DFT results

cubic Al (aluminum) (space group Fm-3m)
functional: r²SCAN
bulk modulus B0: 93 GPa
measured: bulk modulus = 75 GPa (293 K)

monoclinic CrF4 (chromium tetrafluoride) (space group C2/c), for T = 300 K
functional: r²SCAN+U+rVV10
cutoff frequency for 50% of the phonon heat transport: 64 1/cm
cutoff frequency for 90% of the phonon heat transport: 435 1/cm

tetragonal Mg2NiRh2PdZn2 (space group P-4m2)
functional: r²SCAN
unscreened Drude plasma energy: 5.32 eV
lowest bare plasma energy over all polarisations: 5.23 eV
lowest plasmon energy ħω_pl: 13.35 eV
plasmonic figure of merit −ε′/ε″ at 633 nm: 0.27
fraction of incident sunlight absorbed by an opaque specimen: 40 %
visible light transmittance of a 10 nm film: 27 %

Ag2AlAsS4 (space group P1)
functional: r²SCAN
sulfur 3p occupation number per atom: 4.7
barycentre of the filled part of the S 3p band referenced to the valence band edge Ev: -3.06 eV